Calculated properties

crystal, symmetry, theory, result
CdHgZnSe3, C2221, PET-OMat-S (machine-learned potential), volume of the conventional unit cell (Z = 4) 671.2 Å³
CeIn3, Pm-3m, DFT (PBE), volume of the conventional unit cell 104.9 Å³; number of formula units Z 1
CaZn2F6, Pbcn, DFT (r2SCAN), volume of the conventional unit cell (36 atoms) 437.0 Å³; volume per atom 12.14 Å³
monoclinic PbCrO₄, "P2₁/c, monoclinic", vdW-DF2, volume of the conventional unit cell 385.2 Å³; number of formula units Z 4; volume per atom 16.05 Å³
tetragonal Mg₅AgIn, "P4/mmm, tetragonal", vdW-DF-C09, volume of the conventional unit cell (7 atoms) 154.3 Å³
tetragonal Sc₂FeIn₄Sn₂, "I4/mmm, tetragonal", DFT (r2SCAN), volume of the conventional unit cell 402.2 Å³; number of formula units Z 2
orthorhombic SrAgZn₂Ga, "Imm2, orthorhombic", WC, volume of the conventional unit cell (Z = 2) 205.7 Å³; volume per atom 20.57 Å³
tetragonal HfZrSi₂O₈, "I4̄, tetragonal", SevenNet-0 (machine-learned potential), volume of the conventional unit cell 239.8 Å³; number of formula units Z 2; volume per atom 9.991 Å³